Computed values

Within r2SCAN, antimony(V) oxide (Sb2O5) (No. 15) is found to have a pressure derivative of the highest mode frequency of 4.3 cm-1/GPa, a γi of the highest-frequency mode of 0.75, a minimum phonon Gruneisen parameter with a low-frequency cutoff of 50 cm-1 of -0.05 and a bulk modulus of elasticity of 150 GPa.